Computed values

Crystal  Symmetry  Theory  Remark  Result
As4Be2GeSn  I-4, No. 82  DFT-r2SCAN  signs depend on the cell's orientation  Pockels coefficient r63 -1.45 pm/V; Pockels coefficient r41 -1.09 pm/V; Pockels coefficient r51 0.29 pm/V; Pockels coefficient r13 0.21 pm/V
In2S3TeZn  P1, No. 1  r2SCAN and r2SCAN+rVV10  signs depend on the cell's orientation  Pockels coefficient r12 -0.41 pm/V; Pockels coefficient r31 0.17 pm/V; Pockels coefficient r33 0.15 pm/V; Pockels coefficient r42 0.14 pm/V; Pockels coefficient r51 0.05 pm/V; Pockels coefficient r53 -0.05 pm/V